compound & symmetry & method & N(E$_F$) [per eV per atom] \\
\hline
Zr$_2$Rh$_6$B & No. 225 & DFT (r2SCAN) & 0.66 \\
Ca$_2$RhSi$_3$ & No. 69 & DFT (r2SCAN) & 0.52 \\
Ni$_3$Ir$_2$Pt$_2$ & No. 12 & DFT (r2SCAN) & 1.13 \\
LaMg5Rh6 & Cmmm & DFT (r2SCAN) & 0.44 \\
IrInSb & No. 216 & DFT (r2SCAN) & 0.44 \\
Rh$_2$AuZn$_8$ & No. 12 & DFT (r2SCAN) & 0.22 \\
Y$_7$S$_8$ & No. 225 & DFT (r2SCAN) & 0.32 \\
Y8NiAu2 & C2/m & DFT (r2SCAN) & 0.76 \\
NiRu2IrAl4 & R-3m & DFT (r2SCAN) & 0.17 \\
Hf$_2$ZnC & No. 166 & DFT (r2SCAN) & 0.44 \\
Sc$_3$Mg$_3$Pd$_2$Au & No. 189 & DFT (r2SCAN) & 0.83 \\
HgBiAs & No. 156 & r2SCAN+rVV10 & 0.27 \\
CdZnAsBr & No. 160 & r2SCAN+rVV10 & 0.015 \\
CoAl6Si2 & P-62m & DFT (r2SCAN) & 0.18 \\
Sc$_2$IrGe$_2$ & No. 127 & DFT (r2SCAN) & 0.53 \\
Zr$_5$CrSb$_2$ & No. 140 & DFT (r2SCAN) & 0.75 \\